First-principles data

barium iron niobium oxide (Ba3Fe2NbO9) (space group P-3m1) by r2SCAN+U → mean vibrational wavenumber of the Ba sublattice 118 1/cm, mean vibrational wavenumber of the Fe sublattice 231 1/cm, mean vibrational wavenumber of the Nb sublattice 241 1/cm, mean vibrational wavenumber of the O sublattice 351 1/cm
potassium lead cadmium fluoride (K3PbCd2F9) (space group P-3m1) by r²SCAN → atomic volume 18.5 Å3/atom
francium hafnium fluoride (Fr2HfF6) (space group P-3m1) by r²SCAN → lowest ω_opt(Γ) (< 0 if imaginary) 42.93 1/cm, average electronic part of the relative permittivity 2.316, polarization-averaged long-wavelength refractive index 1.522, refractive index difference ne − no -0.027
potassium silver fluoride (KAgF3) (space group Pnma) by r²SCAN → effective electron mass in the b direction 0.39 m₀, me*[100] 4.0 m₀, effective electron mass in the c direction 4.4 m₀
YPaN2Se (space group I4mm) by r2SCAN shifted to the HSE06 gap → theoretical absorption edge offset above Eg 0.08 eV, threshold energy for direct absorption of 10 per micrometer 3.01 eV, linear absorption coefficient (direct transitions, 589 nm) 0.00 per μm, ideal solar cell efficiency η (thickness L = 0.5 μm, direct absorption) 8.9 %
barium hafnium nitride (BaHf6N9) (space group P2/m) by r²SCAN → atomic volume 14.2 Å3/atom
yttrium tungsten aluminum carbide (Y4W2Al3C3) (space group C2/c) by r²SCAN → product of resistivity and electron mean free path along the least favourable axis 52.1 ×10⁻¹⁶ Ω m²
ZnSb2O6 (100)/MgSb2O6 (100) junction by r2SCAN+rVV10 with HSE06 band edges → valence band offset (ZnSb2O6 relative to MgSb2O6) 0.0329 eV, conduction band offset (ZnSb2O6 relative to MgSb2O6) -0.427 eV
Hf4CO (space group P2_1/c) by r²SCAN → total DOS at the Fermi energy calculated with SOC 0.31 per eV per atom, E_coh with spin-orbit coupling 7.05 eV atom⁻¹
BaSr2CdBr8 (space group P2/m) by r2SCAN+rVV10 → Vzz(Ba) 7.19 ×10²¹ V/m², Ba quadrupolar asymmetry parameter ηQ 0.47, absolute value of the nuclear quadrupole coupling constant of barium 41.0 MHz, highest ν_NQR(Ba) 21.3 MHz, Vzz(Sr) 1.92 ×10²¹ V/m², Sr quadrupolar asymmetry parameter ηQ 0.34
Ca-La-Cu compound Ca2LaCu (space group P4mm) by HISS+SOC → theoretical bandgap 0.00 eV
Ga14As24Sb14Se48 glass by r2SCAN+rVV10 (remark: a learned potential made the glass) → harmonic specific heat at 500 K 0.296 J/g·K, harmonic specific heat at 600 K 0.298 J/g·K
BaSrBiSbO6 (space group P-1) by r²SCAN → atomic volume 15.3 Å3/atom
La2PdAg3Sn4 (space group P-4m2) by r²SCAN → interband imaginary permittivity ε″ at 3 eV 11, interband imaginary permittivity ε″ at 5 eV 6.6
LaSn (space group Cmcm), neutral Sn vacancy, Sn-rich by r²SCAN → formation energy without structural relaxation 2.72 eV
zinc vanadium nitride (Zn2VN3) (space group Cmc2_1), at 300 K by r²SCAN → 50% thermal conductivity accumulation frequency at 100 nm grain size 88 1/cm, 90% thermal conductivity accumulation frequency at 100 nm grain size 190 1/cm